DFT results

O₄PuTh (space group #166) was studied in r²SCAN, where its unit cell volume (hexagonal axes, 18 atoms) equals 250.4 Å³ and its volume per atom equals 13.91 Å³.
Li₂O₂Zn (space group #115) was studied in r²SCAN+D4, where its unit cell volume (Z = 1) equals 46.65 Å³.
Within MACE-MPA-0 (machine-learned potential), Ca₂Ni₆P₅ (space group #139) is found to have a unit cell volume (26 atoms) of 359.0 Å³.
Within HSE06, BrI₅K₂V (space group #107) is found to have a unit cell volume of 714.1 Å³ and a number of formula units Z of 2.